Within r²SCAN+rVV10, C6H19N7O4 (P-1) is found to have a convex hull distance ΔE_hull of 56 meV per atom, an atomization energy per atom of 4.25 eV/atom and a density ρ of 1.32 g/cm^3.
Within r²SCAN with HSE06's shift, a-Ge26As11Sb33Te30 (remark: a learned potential made the glass) is found to have an index of refraction (n) for 1550 nm light of 5.443.